formula	space group	theory	result
MgCd3S2Se2	R-3m	DFT (PBEsol)	unit cell volume (hexagonal axes) 490.4 Å³; number of atoms in the cell 24; volume per atom 20.43 Å³
LaTaO4	P2/c	DFT (PBEsol)	unit cell volume 162.6 Å³; number of atoms in the cell 12
trigonal Cu3Nb2Ru3	P-3m1, #164	PET-OMat-S (machine-learned potential)	cell volume 230.9 Å³; number of atoms in the cell 16; volume per atom 14.43 Å³
tetragonal MoPdZr2	P4/mmm, #123	PET-MAD-S 1.6 (machine-learned potential)	conventional cell volume 74.93 Å³; number of atoms in the cell 4
WMo2	P-3m1	EAM (force field)	cell volume (3 atoms) 47.40 Å³
trigonal STeZn2	P3m1, #156	DFT (PBEsol)	conventional cell volume (4 atoms) 93.85 Å³
orthorhombic AlSb3Sr3	Cmce, #64	r²SCAN+rVV10	volume of the conventional unit cell 1907 Å³; number of formula units Z 8; volume per atom 34.06 Å³
orthorhombic ClTl	Cmcm, #63	DFT (PBE)	conventional cell volume 263.8 Å³; number of formula units Z 4
cubic AuPdSc2	Fm-3m, #225	r2SCAN meta-GGA	volume of the unit cell 298.2 Å³; number of atoms in the cell 16
trigonal MnO7Te2	P-3, #147	r²SCAN+U+rVV10	unit cell volume 282.0 Å³; number of atoms in the cell 20
cubic InIr4La	F-43m, #216	r2SCAN meta-GGA	unit cell volume 436.3 Å³; number of formula units Z 4
tetragonal ScSiY	I4/mmm, #139	PET-OMat-S (machine-learned potential)	cell volume V (Z = 4) 273.8 Å³
cubic LuN4Sc3	P-43m, #215	r2SCAN meta-GGA	cell volume V (Z = 1) 120.8 Å³
Mn4Co5Cu3Al4	P-43m	DFT (PBEsol)	unit cell volume (16 atoms) 186.6 Å³; volume per atom 11.66 Å³
pyrite-type PdSe2	-	optB88-vdW	unit cell volume (Z = 4) 247.5 Å³
bcc Cr	-	DFT-LDA	unit-cell volume 21.72 Å³; number of atoms in the cell 2; volume per atom 10.86 Å³
tetragonal HfN3RuV	I4mm, #107	PET-OMat-S (machine-learned potential)	conventional cell volume (Z = 2) 124.9 Å³
tetragonal Li5PS	P4/mmm, #123	SevenNet-l3i5 (machine-learned potential)	volume of the conventional unit cell (7 atoms) 100.4 Å³; volume per atom 14.34 Å³
CdMgSSe	P3m1	PET-MAD-S 1.6+D3(BJ) (machine-learned potential)	volume of the conventional unit cell 101.0 Å³; number of formula units Z 1
Zr3Si3N8	C2	DFT (PBEsol)	unit cell volume 329.2 Å³; number of atoms in the cell 28; volume per atom 11.76 Å³
monoclinic AsCoMnO5	C2/c, #15	r2SCAN meta-GGA	volume of the conventional unit cell 379.2 Å³; number of formula units Z 4
GaSbTe3	P21/m	r²SCAN+rVV10	volume of the unit cell (Z = 2) 332.2 Å³
Mg2Hg4SeS5	Cm	HSE06 hybrid DFT	volume of the conventional unit cell 609.0 Å³; number of formula units Z 2
tetragonal Mg3PtZn2	P4/mmm, #123	DFT (PBEsol)	unit cell volume (6 atoms) 99.40 Å³